{"compound": "SeO2", "space_group": "P42/mbc", "method": "BLYP", "heat of formation [eV/atom]": -0.62, "observed": "formation enthalpy = -225.35 kJ/mol (298 K)"}
{"compound": "Fe2WO6", "space_group": "Pnnm", "method": "r²SCAN+U", "effective electron mass in the b direction [m₀]": 2.4, "effective mass of electrons along the crystallographic a axis [m₀]": 3.0, "electron effective mass along c [m₀]": 3.7}
{"compound": "Sc2Ru2In", "space_group": "Immm", "method": "r2SCAN meta-GGA", "DOS at E_F [per eV per atom]": 0.48}
{"compound": "BiTaO4", "space_group": "Pnc2", "method": "r2SCAN meta-GGA", "heat of formation [eV/atom]": -2.37}
{"compound": "C9H5CrNO4", "space_group": "P2_1/c", "system": "V_H defect, 4e (0.47, 0.16, 0.99)", "method": "r²SCAN+rVV10 with HSE06 band edges", "emission FWHM at 300 K for electron capture in charge state +1 [eV]": 0.59}
{"compound": "a-HfO2 with a crystalline TaZrC2 metal gate, with 7 interfacial O atoms per nm²", "method": "r2SCAN meta-GGA", "remark": "a learned potential made the glass", "metal work function after separation from the dielectric [eV]": 4.930}
{"compound": "CaBi2ZrO6", "space_group": "P-6m2", "method": "r2SCAN meta-GGA", "heat of formation [eV/atom]": -2.19}
{"compound": "KRaPS4", "space_group": "Pnma", "method": "r²SCAN+rVV10", "computed direct gap E_g,dir with spin-orbit coupling included [eV]": 2.65}
{"compound": "Ca2RuPtN", "space_group": "P4/mmm", "method": "r2SCAN meta-GGA", "spectral width of the indefinite-permittivity range [eV]": 0.00, "avg. Im ε_inter for λ from 800 to 2500 nm": 25}
{"compound": "ZrIrPtCu", "space_group": "Pmmm", "system": "Ir-193 Moessbauer spectrometry", "method": "r2SCAN meta-GGA", "δ(Ir) relative to metallic Ir [mm/s]": 0.35}
{"compound": "Ti4AsN2", "space_group": "Cmcm", "method": "r2SCAN meta-GGA", "imaginary part of the dielectric constant due to interband transitions at 3 eV": 11, "imaginary part of the dielectric constant due to interband transitions at 5 eV": 9.3}
{"compound": "ScHfSi2", "space_group": "Amm2", "system": "(001) surface", "method": "the study of adsorption in HSE06 (starting from r²SCAN's structures)", "ΔE_ads(CO) at the HSE06 level [eV]": -1.791}
{"compound": "Ti4CAs2N", "space_group": "P-3m1", "method": "mBEEF", "average DOS within approximately ±0.2 eV of the Fermi level [states/eV per atom]": 0.476}
{"compound": "olivine LiFePO4", "method": "r²SCAN+D4, with HSE06's ε∞", "static dielectric constant": 8.1}
{"compound": "Sr2CeBiO6", "space_group": "P21/c", "method": "r2SCAN meta-GGA", "DOS at E_F [per eV per atom]": 0.41}
{"compound": "TlBiS2", "space_group": "R-3m", "system": "holes", "method": "HSE06+SOC", "thermoelectric power at 300 K and a carrier density of 1e+18 cm⁻³ [μV/K]": 246, "thermoelectric power at 300 K and a carrier density of 1e+19 cm⁻³ [μV/K]": 102, "thermoelectric power at 300 K and a carrier density of 1e+20 cm⁻³ [μV/K]": 73}